Simulation summary

Compound & Symmetry & Method & Result \\
\hline
CuPtNi₂Al₂ & Amm2, No. 38 & EAM (force field) & conventional cell volume 158.9 Å³; number of formula units Z 2 \\
TiPdAu₂ & Pmmn, No. 59 & PET-OMat-S (machine-learned potential) & conventional cell volume (8 atoms) 131.6 Å³; volume per atom 16.45 Å³ \\